DFT results

Calculations on non-crystalline TaBiSiOx (Ta:Bi:Si = 67:17:16) with r²SCAN+rVV10 (remark: a learned potential made the glass) yield a harmonic heat capacity (500 K) of 0.358 J/(g K) and a harmonic heat capacity (600 K) of 0.372 J/(g K).